- ScTaN₂ (P6₃/mmc, #194), (101̄1) facet, outermost layer Ta, subsurface N and Sc: r²SCAN work function 3.5 eV
- Ti₄CrRh₃ (P4/mmm, #123): r²SCAN average interband ε₂ between 800 and 2500 nm 39
- thallium bismuth telluride (R3̄m, #166), Tl on the Bi site (Tl_Bi): r2SCAN+rVV10 with HSE06 band edges (remark: further charges may be stable) N_unpaired (q = 0) 0.00, N_unpaired (q = -1) 1, N_unpaired (q = -2) 0.00
- InAsO₄·H₂O (P1̄, #2): r²SCAN root-mean-square displacement of indium atoms along a at 298 K 0.080 Å, In rms displacement from equilibrium along b, ⟨u_b²⟩^(1/2), at 298 K 0.082 Å, r.m.s. amplitude of thermal vibration of In along the c-axis at T = 298 K 0.079 Å, root-mean-square displacement of hydrogen atoms along a at 298 K 0.145 Å, H rms displacement from equilibrium along b, ⟨u_b²⟩^(1/2), at 298 K 0.146 Å, r.m.s. amplitude of thermal vibration of H along the c-axis at T = 298 K 0.220 Å
- Ti₄MnCo (P4/mmm, #123): r²SCAN average interband ε₂ between 800 and 2500 nm 33
- FeCo4 (I4/m): r²SCAN crystal density 8.70 g/cm³, energy relative to competing phases 7 meV atom⁻¹, cohesive energy 4.80 eV atom⁻¹, density of states at the Fermi energy 0.73 per eV per atom
- SrZnF₆ (P1̄, #2): r²SCAN stiffness coefficient c45 -4.2 GPa, stiffness coefficient c46 -4.9 GPa, stiffness coefficient c56 -10.9 GPa
- Na₃Cd₂AsO₆ (C2/m, #12), As self-interstitial (Asᵢ): r2SCAN with HSE06 band edges (+3/+1) charge transition level above the VBM 2.28 eV, (+3/+1) charge transition level below the CBM 0.69 eV, (+1/0) charge transition level above the VBM 2.94 eV, (+1/0) charge transition level below the CBM 0.03 eV